Simulation summary

## Ir1 Ni2 Pt1 Sc2 (C2/c, no. 15)
r2SCAN results
DOS near E_F (about ±0.4 eV): 0.820 states/eV per atom
relative energy E_rel (reference: C2/m ordering): 13.78 meV/atom

## Cu3 La2 Pt1 Y2 (Pmm2, no. 25), Pmm2 chemical order, 75% hetero-pairs
r2SCAN+SOC results
DOS near E_F (about ±0.4 eV): 0.788 states/eV per atom

## CuAgRhI6 (R3)
HISS+SOC results
DOS near E_F (about ±0.4 eV): 0.592 states/eV per atom

## Au1 In1 La3 Mg2 Pt2 (Amm2, no. 38), neutral interstitial La, 36-atom host supercell
PBEsol results
DOS near E_F (about ±0.4 eV): 0.654 states/eV per atom

## Ca2PdZn4Si3 (P-4m2)
HSEsol results
DOS near E_F (about ±0.4 eV): 0.247 states/eV per atom

## Al1 Au1 Zn1 (P4/nmm, no. 129), SL with (m, n) = (3, 3)
r2SCAN results
DOS near E_F (about ±0.4 eV): 0.323 states/eV per atom

## La3YSb4 (Cmmm), neutral He interstitial, 32-atom cell
N12 results
DOS near E_F (about ±0.4 eV): 0.220 states/eV per atom

## Sr8PtBi5 (I-4), neutral Pt interstitial, 28-atom cell
r2SCAN+SOC results
DOS near E_F (about ±0.4 eV): 0.249 states/eV per atom

## Sc2FeCo3 (R-3m), Ti substituting for Sc, 1 in 8
r2SCAN results
remark: doubtful
DOS near E_F (about ±0.4 eV): 0.719 states/eV per atom
spin polarization around the Fermi energy: -40.64 %
net μ_spin per cell: 19.55 Bohr magnetons
maximum local spin moment: 2.605 Bohr magnetons

## N1 O1 Ti2 (P-62m, no. 189), SL with (m, n) = (1, 1)
LDA results
DOS near E_F (about ±0.4 eV): 0.556 states/eV per atom

## Al1 Sc2 Si2 (C2/m, no. 12), Ge-for-Si substitution, 1-in-12 replacement
r2SCAN+rVV10+SOC results
DOS near E_F (about ±0.4 eV): 0.442 states/eV per atom

## Sc2ZnAl3 (Pmm2), Li substituting for Zn, 25% Li
r2SCAN results
DOS near E_F (about ±0.4 eV): 0.504 states/eV per atom

## B2 Ba3 Rh7 (C2/m, no. 12)
r2SCAN results
DOS near E_F (about ±0.4 eV): 0.740 states/eV per atom

## IrCoNi2Al4 (I4mm), neutral Al vacancy (site 1 of 2), 32-atom cell
mBEEF results
DOS near E_F (about ±0.4 eV): 0.462 states/eV per atom

## Ga1 La2 Ni4 Si3 (P-4m2, no. 115)
OFR2 results
DOS near E_F (about ±0.4 eV): 0.695 states/eV per atom

## Ti8Pd2CoCu (C2/m)
PBEsol results
remark: doubtful: it relaxed to a cell whose proportions differ from the given one's by over 8%
DOS near E_F (about ±0.4 eV): 0.822 states/eV per atom
ΔE_mix vs. Cmmm Ti4PdCu and Cmmm Ti4PdCo: 5.937 meV/atom

## Co6 Fe2 Lu3 Ni1 (R-3m, no. 166), lattice parameters set to Y3Fe2Co6Ni values
PBEsol results
DOS near E_F (about ±0.4 eV): 1.232 states/eV per atom
spin polarization around the Fermi energy: -49.81 %
maximum local spin moment: 2.389 Bohr magnetons

## Ni6 Si4 Zr1 (P-6m2, no. 187), Ge-for-Si substitution (6-fold site), Ge doping level: 12.5%
HSE06 results
remark: doubtful: the average over energy may be far from the value at the Fermi level itself, and can even change the other way
DOS near E_F (about ±0.4 eV): 0.353 states/eV per atom

## B2 Ta3 (P4/mbm, no. 127)
vdW-DF3-opt1 results
DOS near E_F (about ±0.4 eV): 0.292 states/eV per atom

## Pt1 Rh5 (P-62m, no. 189), neutral Rh monovacancy (next to 2 Pt and 10 Rh), 36-atom host supercell
r2SCAN results
DOS near E_F (about ±0.4 eV): 1.675 states/eV per atom

## HfIr2Ga (Fmmm)
r2SCAN results
DOS near E_F (about ±0.4 eV): 0.211 states/eV per atom

## Al1 Cu1 In1 (Ima2, no. 46)
r2SCAN results
DOS near E_F (about ±0.4 eV): 0.332 states/eV per atom
ΔE_mix vs. I4/mcm Al2Cu and I4/mcm In2Cu: 82.10 meV/atom

## Cu5 Mn2 Ni5 (Pmm2, no. 25), SL with (m, n) = (1, 1)
LDA results
remark: not the ground state
DOS near E_F (about ±0.4 eV): 0.936 states/eV per atom
spin polarization around the Fermi energy: -16.54 %
maximum local spin moment: 3.393 Bohr magnetons

## O3 Sr2 Y1 (P-3m1, no. 164), P3m1 chemical order, 17% hetero-pairs
PBEsol results
DOS near E_F (about ±0.4 eV): 0.197 states/eV per atom
relative energy vs. the P-3m1 ordering with 33% heteroatomic pairs: 13.01 meV/atom